DFT results

formula, symmetry, functional, result
Na2SeO4, "Fddd, no. 70", r2SCAN+rVV10, unit cell volume 755.4 Å³; number of atoms in the cell 56; volume per atom 13.49 Å³
Pt7Au, "Fm-3m, no. 225", WC, cell volume V (Z = 4) 491.5 Å³
Sc5Ni4Ga, "P4/mmm, no. 123", vdW-DF2, unit cell volume (Z = 1) 173.3 Å³
Mg3GaN3, "R3m, no. 160", DFT-r2SCAN, "cell volume (hexagonal axes, Z = 3) 254.3 Å³; volume per atom 12.11 Å³"
InN, "F-43m, no. 216", PET-OMat-S (machine-learned potential), unit cell volume (8 atoms) 128.9 Å³
Ca2TaTiO6, "R3, no. 146", DFT-r2SCAN, cell volume (hexagonal axes) 356.6 Å³; number of formula units Z 3; volume per atom 11.89 Å³
Ca2AgSi, "Fm-3m, no. 225", r2SCAN+SOC, unit-cell volume 378.5 Å³; number of formula units Z 4; volume per atom 23.66 Å³
Nb5VIrAu, "Pmm2, no. 25", DFT-PBEsol, volume of the unit cell (8 atoms) 131.7 Å³
Cd4SSe3, R3m, DFT (LDA), unit-cell volume (hexagonal axes) 636.6 Å³; number of formula units Z 3
KTaN2, I-42d, r2SCAN+rVV10, conventional cell volume (Z = 4) 288.8 Å³; volume per atom 18.05 Å³
Ni2Si, "P4/nmm, no. 129", DFT-r2SCAN, unit cell volume (6 atoms) 67.42 Å³; volume per atom 11.24 Å³
Y2LuAlS6, "R3, no. 146", DFT-r2SCAN, "cell volume (hexagonal axes, Z = 3) 677.6 Å³"
rhombohedral Bi, -, PET-MAD-S 1.6 (machine-learned potential), conventional cell volume (hexagonal axes) 220.8 Å³; number of atoms in the cell 6
TlAlPAs, "Cc, no. 9", rVV10, unit cell volume 417.7 Å³; number of formula units Z 4
Hf2ZrTiO8, "P-42m, no. 111", SevenNet-l3i5+D3(BJ) (machine-learned potential), unit cell volume 129.9 Å³; number of formula units Z 1
Ru4HfZrSi4, P4/mmm, DFT-PBEsol, volume of the conventional unit cell 152.3 Å³; number of atoms in the cell 10; volume per atom 15.23 Å³
cubic perovskite BaMoO3, -, DFT-PBE, cell volume (5 atoms) 68.32 Å³
ordered Hf0.25Zr0.25Ti0.5O2, "Pm, no. 6", DFT-r2SCAN, volume of the conventional unit cell 129.2 Å³; number of atoms in the cell 12
Mg4LaIr2, P42/mnm, PET-OMat-S (machine-learned potential), unit cell volume (Z = 2) 289.7 Å³
In3P2Sb, "I4/mmm, no. 139", HISS, volume of the conventional unit cell 274.2 Å³; number of atoms in the cell 12; volume per atom 22.85 Å³
Zr3Te2Se, "R32, no. 155", optB88-vdW, "conventional cell volume (hexagonal axes, 18 atoms) 422.8 Å³; volume per atom 23.49 Å³"
La3Si2, "P4/mbm, no. 127", N12, volume of the conventional unit cell 261.8 Å³; number of formula units Z 2; volume per atom 26.18 Å³
NaFe4In5Mo6O32, "P1, no. 1", r2SCAN+U, unit cell volume 562.6 Å³; number of formula units Z 1
Ga2TeS, Pmn21, DFT-PBE, unit cell volume 229.5 Å³; number of formula units Z 2